Within rVV10, LaIBr2 [Cmc21] (+1% uniaxial strain along [100]) is found to have a minimum optical phonon frequency ω_min at the Γ point (imaginary modes negative) of 47.39 cm⁻¹.
4Hb-TaS2 ((0001) in-plane biaxial strain of +1%, no out-of-plane cell relaxation) was studied in rVV10, where its minimum optical phonon frequency ω_min at the Γ point (imaginary modes negative) equals 18.13 cm⁻¹.
Pb3Hg2SeTe4 [R-3m] was studied in r²SCAN, where its minimum optical phonon frequency ω_min at the Γ point (imaginary modes negative) equals -48.76 cm⁻¹.
Within GGA-PBEsol, ZrNbW4 [F-43m] is found to have a minimum optical phonon frequency ω_min at the Γ point (imaginary modes negative) of 123.7 cm⁻¹, an electron-phonon mass enhancement parameter λ of 0.298 and a 300 K electron mean free path of 9.369 nm.
Within HSE, CsSrBr3 [Pnma] is found to have a minimum optical phonon frequency ω_min at the Γ point (imaginary modes negative) of 16.26 cm⁻¹.
Within GGA-PBEsol, LaAg3Zn [Cm] is found to have a minimum optical phonon frequency ω_min at the Γ point (imaginary modes negative) of 31.23 cm⁻¹, an electron-phonon mass enhancement parameter λ of 0.542 and a 300 K electron mean free path of 4.664 nm.
Within GGA-PBEsol, Ca6ZrSe8 [Fm-3m] (biaxial ε_∥ = -2.4%, (111) plane) is found to have a minimum optical phonon frequency ω_min at the Γ point (imaginary modes negative) of 69.59 cm⁻¹, an average ε_∞ of 6.394 and a n_∞ (orientational average) of 2.529.
SrMg2Cu [R3m] was studied in GGA-PBEsol, where its minimum optical phonon frequency ω_min at the Γ point (imaginary modes negative) equals 86.45 cm⁻¹.
Zn6S5Te [Cm] was studied in r²SCAN, where its minimum optical phonon frequency ω_min at the Γ point (imaginary modes negative) equals 48.89 cm⁻¹.
K4H4TeS3 [P1] was studied in GGA-PBEsol, where its minimum optical phonon frequency ω_min at the Γ point (imaginary modes negative) equals 46.25 cm⁻¹.
HfZr3Pt2 [P4mm] was studied in PET-OMAD-S (machine-learned potential), where its minimum optical phonon frequency ω_min at the Γ point (imaginary modes negative) equals 70.65 cm⁻¹.
Within GGA-PBEsol, Cu2ZnSi2 [C2/m] is found to have a minimum optical phonon frequency ω_min at the Γ point (imaginary modes negative) of 33.69 cm⁻¹.
Within HSE, Mg2AgGaTe4 [I-42m] is found to have a minimum optical phonon frequency ω_min at the Γ point (imaginary modes negative) of 41.36 cm⁻¹.
Within GGA-PBEsol, SrAlO3 [Pm-3m] (strained +1.5% in shear between [110] and [001]) is found to have a minimum optical phonon frequency ω_min at the Γ point (imaginary modes negative) of 188.8 cm⁻¹.
Ni5Cu [P4/mmm] was studied in r²SCAN, where its minimum optical phonon frequency ω_min at the Γ point (imaginary modes negative) equals 108.7 cm⁻¹.
TiIr2Zn [P4/mmm] was studied in GGA-PBEsol, where its minimum optical phonon frequency ω_min at the Γ point (imaginary modes negative) equals 129.1 cm⁻¹, its ρ_ph(300 K) in the ab plane equals 11.04 μΩ-cm, its ρ_ph(300 K) along c equals 7.379 μΩ-cm, its electron-phonon mass enhancement parameter λ equals 0.082 and its 300 K electron mean free path equals 38.02 nm.
delta-WN [P-6m2] (biaxial ε_∥ = -1%, (10-10) plane) was studied in r²SCAN, where its minimum optical phonon frequency ω_min at the Γ point (imaginary modes negative) equals 479.0 cm⁻¹.
Li4Cu5 [I4/mmm] was studied in MACE-MPA-0 (machine-learned potential), where its minimum optical phonon frequency ω_min at the Γ point (imaginary modes negative) equals 117.0 cm⁻¹.
SiGe3 [R3m] (biaxial ε_∥ = +1.5%, (0001) plane) was studied in GGA-PBEsol, where its minimum optical phonon frequency ω_min at the Γ point (imaginary modes negative) equals 53.32 cm⁻¹.
Within GGA-PBEsol, chalcopyrite MgGeP2 (at 1.5 GPa) is found to have a minimum optical phonon frequency ω_min at the Γ point (imaginary modes negative) of 95.43 cm⁻¹.
Within r²SCAN, wurtzite AlAs [P63mc] (at 2 GPa) is found to have a minimum optical phonon frequency ω_min at the Γ point (imaginary modes negative) of 74.02 cm⁻¹, an orientation-averaged phonon thermal conductivity at 300 K of 90.49 W/(m·K), a lattice contribution to the thermal conductivity normal to the c axis at 300 K of 91.08 W/(m·K), a lattice contribution to the c-axis thermal conductivity at 300 K of 89.31 W/(m·K) and a κ_l,avg (300 K, no isotope scattering) of 90.49 W/(m·K). In the lab, AlAs (F-43m) at ambient pressure shows a thermal conductivity of 0.8 W/(cm K) (300 K) and a thermal conductivity of 84 W/(m K) (bulk, approximate value).
Within HISS, Ru2CuAl3 [Cmmm] is found to have a minimum optical phonon frequency ω_min at the Γ point (imaginary modes negative) of 158.1 cm⁻¹.
Within GGA-PBEsol, Eu2AgMg [Amm2] is found to have a minimum optical phonon frequency ω_min at the Γ point (imaginary modes negative) of 65.26 cm⁻¹.
Ni3Sn [P63/mmc] (biaxial ε_∥ = -0.8%, (10-10) plane) was studied in SevenNet-l3i5 (machine-learned potential), where its minimum optical phonon frequency ω_min at the Γ point (imaginary modes negative) equals 81.44 cm⁻¹.
WMo3Se8 [P-6m2] (uniaxial strain ∥ [11-20]: +1.5%) was studied in rVV10, where its minimum optical phonon frequency ω_min at the Γ point (imaginary modes negative) equals 15.14 cm⁻¹.
RuCoAl [Cmcm] (+1.6% biaxial strain in the (001) plane, other dimensions held) was studied in PET-OMat-S (machine-learned potential), where its minimum optical phonon frequency ω_min at the Γ point (imaginary modes negative) equals 30.32 cm⁻¹.
Within r²SCAN, Pd3NaAg2O6 [P2/m] is found to have a minimum optical phonon frequency ω_min at the Γ point (imaginary modes negative) of 92.26 cm⁻¹.
Within HSE, SiGe [P3m1] is found to have a minimum optical phonon frequency ω_min at the Γ point (imaginary modes negative) of 61.98 cm⁻¹.
Ca2AgO6I [R3] was studied in GGA-PBEsol, where its minimum optical phonon frequency ω_min at the Γ point (imaginary modes negative) equals 57.46 cm⁻¹, its average ε_∞ equals 3.922 and its n_∞ (orientational average) equals 1.980.
Within r²SCAN, Cs3RbTe2 [P-4m2] (at 0.5 GPa) is found to have a minimum optical phonon frequency ω_min at the Γ point (imaginary modes negative) of 36.43 cm⁻¹, an average ε_∞ of 3.323, a n_∞ (orientational average) of 1.823 and a signed birefringence (n_ε − n_ω) of 0.001.
Within GGA-PBEsol, Rb2NaNbO4 [I-42m] is found to have a minimum optical phonon frequency ω_min at the Γ point (imaginary modes negative) of 65.93 cm⁻¹, an average ε_∞ of 2.723, a n_∞ (orientational average) of 1.650 and a signed birefringence (n_ε − n_ω) of 0.063.
Within r²SCAN, TiIr3 [Pm-3m] (using the TiNi3 cell parameters) is found to have a minimum optical phonon frequency ω_min at the Γ point (imaginary modes negative) of 206.8 cm⁻¹, an electron-phonon mass enhancement parameter λ of 0.273 and a 300 K electron mean free path of 17.64 nm.